RbK2TlBr4 in #10 was studied in r2SCAN+rVV10, where its ΔEf equals -1.71 eV atom⁻¹.
Ag3AsS4 in Pmn21 was studied in HSE06, where its theoretical VBM–CBM gap equals 1.72 eV.
Within r2SCAN, orthorhombic SrCuO2 (-3.6% uniaxial deformation along [001], cell otherwise fixed) is found to have a DOS within ~0.2 eV of EF of 0.168 states/eV per atom, an elastic strain energy of 15.66 meV atom⁻¹ and a stress along the uniaxial loading direction (positive for tension) of -9.855 GPa.
Within rVV10, YBrClI in #2 (under uniaxial strain of +0.5% in the [010] direction) is found to have a theoretical VBM–CBM gap of 2.42 eV.
A neutral K vacancy in CsKCdSn in Amm2 (32-atom cell) was studied in PBE0, where its total spin magnetic moment of the cell equals 1 μB and its largest local spin magnetic moment μ_spin equals 0.130 μB.
Within HSE06, CdZn3SnO6 in #160 (strained +6.75% in shear between [1-100] and [0001]) is found to have a theoretical Eg^dir of 1.286 eV.
Pmc21 ScAlN2(010) [wurtzite (10-10)] on Pn-3m Cu2O(110) was studied in r2SCAN+rVV10 with HSE06 band edges, where its Ev(ScAlN2) - Ev(Cu2O) equals -0.336 eV and its Ec(ScAlN2) - Ec(Cu2O) equals 1.92 eV.
Within r2SCAN+rVV10, C18H14FNO2 in #2 is found to have a splitting of the top two valence bands of 0.20 eV.
Within r2SCAN+U, Fe2CrTi3(PO4)6 in #1 is found to have a saturation magnetization of 0.11 T.
A nearest-neighbor Va_O–As_Si pair in quartz (SiO2) in #154 was studied in r2SCAN (remark: the host may rearrange around As_Si–v_O(+2); As_Si–v_O(+2) may not be converged), where its Eb for (As_Si–Va_O)²⁺ from As_Si⁺ + Va_O⁺ (positive = bound) equals 1.71 eV.
Co2PtNi2Al5 in #99 was studied in HSE06, where its DOS within ~0.2 eV of EF equals 0.236 states/eV per atom.
Within PET-MAD-S 1.6 (machine-learned potential), ZrTa5Pd2Zn4 in #139 is found to have a highest Gamma-point phonon wavenumber of the calculated cell of 227.0 cm⁻¹.